Simulation summary

Calculations on Mg10Zn3In3 (P-62m) with DFT-r2SCAN yield a reflectance at 450 nm of 84 %, a reflectance at 550 nm of 85 %, a reflectance at 633 nm of 84 % and a reflectance at 650 nm of 84 %.

With DFT-r2SCAN, we obtain for ScTa2Pt9 (P4/mmm) a reflectance at 450 nm of 59 %, a reflectance at 550 nm of 57 %, a reflectance at 633 nm of 55 % and a reflectance at 650 nm of 54 %.

Calculations on LaIr3 (R-3m) with DFT-r2SCAN yield a reflectance at 450 nm of 59 %, a reflectance at 550 nm of 62 %, a reflectance at 633 nm of 65 % and a reflectance at 650 nm of 65 %.

With r²SCAN+rVV10, we obtain for antiperovskite Sr3SnO a reflectance at 450 nm of 37 %, a reflectance at 550 nm of 34 %, a reflectance at 633 nm of 33 % and a reflectance at 650 nm of 33 %.

Calculations on Ta2Mo9 (C2/m, No. 12) with DFT-r2SCAN yield a reflectance at 450 nm of 58 %, a reflectance at 550 nm of 58 %, a reflectance at 633 nm of 61 % and a reflectance at 650 nm of 61 %.

With DFT-r2SCAN, we obtain for Y3Mg3PtZn2 (P-62m) a reflectance at 450 nm of 45 %, a reflectance at 550 nm of 66 %, a reflectance at 633 nm of 65 % and a reflectance at 650 nm of 64 %.

Calculations on ZrMoN2 (Pnma, No. 62) with DFT-r2SCAN yield a reflectance at 450 nm of 43 %, a reflectance at 550 nm of 44 %, a reflectance at 633 nm of 41 % and a reflectance at 650 nm of 41 %.

Calculations on Mn3CP (Cmcm, No. 63) with DFT-r2SCAN yield a reflectance at 450 nm of 47 %, a reflectance at 550 nm of 51 %, a reflectance at 633 nm of 54 % and a reflectance at 650 nm of 55 %.

Calculations on Pd3Pb2Te2 (Pmmn) with DFT-r2SCAN yield a reflectance at 450 nm of 51 %, a reflectance at 550 nm of 47 %, a reflectance at 633 nm of 48 % and a reflectance at 650 nm of 48 %.

With DFT-r2SCAN, we obtain for WCrCo2 (P4/mmm, No. 123) a reflectance at 450 nm of 62 %, a reflectance at 550 nm of 65 %, a reflectance at 633 nm of 64 % and a reflectance at 650 nm of 64 %.

Calculations on Mg5AgAu4 (P4/mmm) with DFT-r2SCAN yield a reflectance at 450 nm of 87 %, a reflectance at 550 nm of 87 %, a reflectance at 633 nm of 85 % and a reflectance at 650 nm of 84 %.

With DFT-r2SCAN, we obtain for Ca4InGe (C2/c, No. 15) a reflectance at 450 nm of 44 %, a reflectance at 550 nm of 54 %, a reflectance at 633 nm of 60 % and a reflectance at 650 nm of 60 %.